| Compound | Symmetry | Method | Result |
|---|---|---|---|
| monoclinic La<sub>4</sub>AgAuCu<sub>2</sub>Se<sub>8</sub> | P2, no. 3 | PBEsol | unit-cell volume (16 atoms) 373.7 Å³ |
| InGeTe3 | P-31m | r²SCAN+D3(BJ) | unit cell volume 319.5 Å³; number of formula units Z 2 |
| monoclinic PdNiGeSi | P2<sub>1</sub>, no. 4 | r2SCAN | conventional cell volume (Z = 2) 113.6 Å³ |
| monoclinic Rb<sub>2</sub>Cd<sub>2</sub>Se<sub>2</sub>S | C2/m, no. 12 | r²SCAN+rVV10 | volume of the unit cell 429.2 Å³; number of atoms in the cell 14; volume per atom 30.66 Å³ |
| monoclinic silver platinum selenide (AgPtSe<sub>2</sub>) | P2/m, no. 10 | r²SCAN+rVV10 | volume of the unit cell 485.8 Å³; number of atoms in the cell 24 |
| hexagonal GaS | - | rev-vdW-DF2 | unit cell volume (Z = 4) 173.4 Å³; volume per atom 21.67 Å³ |
| Li2MoTe3 | Cmc21 | r2SCAN | cell volume (Z = 16) 2512 Å³ |
| orthorhombic rubidium sodium gold telluride (Rb<sub>2</sub>Na<sub>2</sub>Au<sub>2</sub>Te<sub>5</sub>) | Imm2, no. 44 | r2SCAN | cell volume 725.1 Å³; number of atoms in the cell 22; volume per atom 32.96 Å³ |
| orthorhombic Hf-Pd-Cu compound Hf<sub>4</sub>PdCu | Cmmm, no. 65 | PBEsol | unit cell volume (Z = 2) 223.1 Å³ |
| delta-K<sub>3</sub>AlF<sub>6</sub> | - | SevenNet-l3i5 (machine-learned potential) | volume of the unit cell 657.7 Å³; number of formula units Z 4; volume per atom 16.44 Å³ |
| chalcopyrite AgAlS<sub>2</sub> | - | r2SCAN | unit cell volume 339.8 Å³; number of formula units Z 4 |
| tetragonal Ca-Ag-Al compound CaAg<sub>9</sub>Al<sub>2</sub> | I4<sub>1</sub>/amd, no. 141 | r2SCAN | unit cell volume 896.6 Å³; number of formula units Z 4 |